Computed values

Q: What does MACE-MPA-0 (machine-learned potential) give for CsRbH2 (R3m)?
A: The formation energy is -0.2 eV per atom.

Task: estimate the r²SCAN result for AgCuAl2S4 (I-42m).
Answer: formation energy -0.9 eV per atom

Q: What does r²SCAN give for Ca3Zn9Al2 intermetallic (#71)?
A: The formation energy is -0.3 eV per atom.

Q: What does GGA-PBEsol give for barium mercury silicide (BaHgSi) (#194)?
A: The formation energy is -0.5 eV per atom.